Calculated properties

orthorhombic Nb5Ru6Cu (space group No. 71) was studied in r2SCAN, where its unscreened plasma energy of the conduction electrons equals 2.74 eV, its lowest bare plasma energy over all polarisations equals 2.47 eV, its position of the lowest plasmon resonance equals 10.68 eV, its fraction of incident sunlight absorbed by an opaque specimen equals 39 %, its VLT (10 nm film) equals 11 % and its hyperbolic window width equals 0.00 eV.
Within r2SCAN, orthorhombic Ti2TaIr3 (space group No. 51) is found to have an unscreened plasma energy of the conduction electrons of 3.97 eV, a lowest bare plasma energy over all polarisations of 3.27 eV, a position of the lowest plasmon resonance of 13.60 eV, a fraction of incident sunlight absorbed by an opaque specimen of 42 %, a VLT (10 nm film) of 17 % and a hyperbolic window width of 0.00 eV.
Within r2SCAN, rhombohedral MgHfAs2 (space group No. 166) is found to have an unscreened plasma energy of the conduction electrons of 2.42 eV, a lowest bare plasma energy over all polarisations of 2.08 eV, a position of the lowest plasmon resonance of 0.60 eV, an extent of the optically clear region above the plasmon energy of 0.44 eV, a plasmonic FOM (−Re ε/Im ε) at 633 nm of 0.20 and a fraction of incident sunlight absorbed by an opaque specimen of 56 %.
Within r2SCAN, orthorhombic TiAuB (space group No. 63) is found to have an unscreened plasma energy of the conduction electrons of 4.38 eV, a lowest bare plasma energy over all polarisations of 2.50 eV, a position of the lowest plasmon resonance of 16.36 eV, a fraction of incident sunlight absorbed by an opaque specimen of 46 %, a VLT (10 nm film) of 24 % and a hyperbolic window width of 0.00 eV.
Within r2SCAN, CaNi4Ga6 (space group P-6m2) is found to have an unscreened plasma energy of the conduction electrons of 5.05 eV, a lowest bare plasma energy over all polarisations of 3.64 eV, a position of the lowest plasmon resonance of 14.39 eV, a plasmonic FOM (−Re ε/Im ε) at 633 nm of 0.54, a fraction of incident sunlight absorbed by an opaque specimen of 33 % and a VLT (10 nm film) of 28 %.
Within r2SCAN, tetragonal Th2Tl (space group No. 140) is found to have an unscreened plasma energy of the conduction electrons of 3.50 eV, a lowest bare plasma energy over all polarisations of 3.15 eV, a position of the lowest plasmon resonance of 13.11 eV, a plasmonic FOM (−Re ε/Im ε) at 633 nm of 0.40, a fraction of incident sunlight absorbed by an opaque specimen of 32 % and a VLT (10 nm film) of 18 %.
Within r2SCAN, La2CuZn (space group P4/mmm) is found to have an unscreened plasma energy of the conduction electrons of 4.59 eV, a position of the lowest plasmon resonance of 11.63 eV, a plasmonic FOM (−Re ε/Im ε) at 633 nm of 0.12, a fraction of incident sunlight absorbed by an opaque specimen of 38 %, a VLT (10 nm film) of 24 % and a hyperbolic window width of 0.00 eV.
rhombohedral CaNi2Sb (space group No. 166) was studied in r2SCAN, where its unscreened plasma energy of the conduction electrons equals 4.63 eV, its lowest bare plasma energy over all polarisations equals 1.88 eV, its position of the lowest plasmon resonance equals 13.10 eV, its fraction of incident sunlight absorbed by an opaque specimen equals 46 %, its VLT (10 nm film) equals 41 % and its hyperbolic window width equals 0.50 eV.
Within r2SCAN, cubic Dy3SnC (space group No. 221) is found to have an unscreened plasma energy of the conduction electrons of 3.28 eV, a position of the lowest plasmon resonance of 0.67 eV, an onset of interband transitions of 0.66 eV, an extent of the optically clear region above the plasmon energy of 0.00 eV, a fraction of incident sunlight absorbed by an opaque specimen of 55 % and a VLT (10 nm film) of 29 %.
trigonal Ni2RhTe6 (space group No. 162) was studied in r2SCAN+rVV10, where its unscreened plasma energy of the conduction electrons equals 4.27 eV, its lowest bare plasma energy over all polarisations equals 3.59 eV, its position of the lowest plasmon resonance equals 18.52 eV, its plasmonic FOM (−Re ε/Im ε) at 633 nm equals 0.23, its fraction of incident sunlight absorbed by an opaque specimen equals 39 % and its VLT (10 nm film) equals 22 %.
Within r2SCAN, LaAgGaAl2 (space group Imm2) is found to have an unscreened plasma energy of the conduction electrons of 4.03 eV, a lowest bare plasma energy over all polarisations of 3.33 eV, a position of the lowest plasmon resonance of 13.23 eV, a fraction of incident sunlight absorbed by an opaque specimen of 43 %, a VLT (10 nm film) of 20 % and a hyperbolic window width of 0.00 eV.
Within r2SCAN, tetragonal Hf2Ni2Cu (space group No. 127) is found to have an unscreened plasma energy of the conduction electrons of 4.29 eV, a lowest bare plasma energy over all polarisations of 3.77 eV, a position of the lowest plasmon resonance of 16.60 eV, a fraction of incident sunlight absorbed by an opaque specimen of 41 %, a VLT (10 nm film) of 23 % and a hyperbolic window width of 0.00 eV.